Task: estimate the r2SCAN result for Ti4Ta2Nb2Mo in #2.
Answer: C11 219 GPa, C12 128 GPa, C13 119 GPa, C22 219 GPa, C23 122 GPa and C33 227 GPa

Task: estimate the r2SCAN result for LiAg3Ru2O6 in #12.
Answer: C46 -4.0 GPa

Q: What does r2SCAN+rVV10 give for C5H8O5 in #5?
A: The C46 is 0.5 GPa.

Q: What does r2SCAN give for Y4B3C4 in P-1?
A: The C44 is 25.3 GPa, the C55 is 30.1 GPa, the C66 is 108 GPa, the C14 is -4.0 GPa, the C15 is 0.1 GPa and the C16 is 3.4 GPa.